DFT results

Crystal, Symmetry, Theory, Result
MgZrTe3, P21/m, r2SCAN+rVV10, unit-cell volume 2342 Å³; number of atoms in the cell 80
AuCaI, P-3m1, optB86b-vdW, volume of the unit cell (Z = 2) 192.6 Å³
KAuH2, R-3m, r²SCAN, "conventional cell volume (hexagonal axes, 12 atoms) 257.6 Å³"
Na3P3O9·6H2O, P-1, r2SCAN+rVV10, volume of the conventional unit cell (Z = 2) 674.5 Å³; volume per atom 10.22 Å³
3C-gallium phosphide, -, LDA, conventional cell volume (8 atoms) 157.7 Å³
GeBiSbTe4, Cm, rev-vdW-DF2, unit-cell volume (Z = 4) 908.8 Å³
AlZnScGe2, P3m1, r²SCAN, cell volume (5 atoms) 94.45 Å³
CuCs4O4, C2/m, GGA-PBE, unit cell volume 461.9 Å³; number of formula units Z 2
SnCdTe2, P4mm, rev-vdW-DF2, unit-cell volume 128.0 Å³; number of formula units Z 1; volume per atom 32.01 Å³
K2CuHgF6, I4/m, r²SCAN, cell volume 307.6 Å³; number of formula units Z 2
chrome carbide, P4/mbm, GGA-PBEsol, cell volume V (10 atoms) 82.41 Å³
SnHgCu2Te3S, Cm, r²SCAN, unit cell volume 445.1 Å³; number of atoms in the cell 16; volume per atom 27.82 Å³
cobalt distannide, I4/mcm, SCAN+rVV10, unit cell volume 212.9 Å³; number of formula units Z 4
Mg5Se2Te3, Cm, GGA-PBEsol, volume of the unit cell 605.4 Å³; number of formula units Z 2
Bi5SbTe9, Cm, r2SCAN+D3(BJ), unit-cell volume 1038 Å³; number of formula units Z 2; volume per atom 34.60 Å³
CsCl-type potassium iodide, -, SevenNet-l3i5+D3(BJ) (machine-learned potential), cell volume 76.40 Å³; number of atoms in the cell 2; volume per atom 38.20 Å³